Calculated properties

When the InGaN₂(100) (Pmc2₁) [wurtzite (11-20)]/AlAs(110) (F-43m) heterojunction, fit 2 is calculated with r²SCAN+rVV10 with HSE06 band edges, the hole barrier from InGaN₂ into AlAs is -1.49 eV and the electron barrier from AlAs into InGaN₂ is -1.87 eV.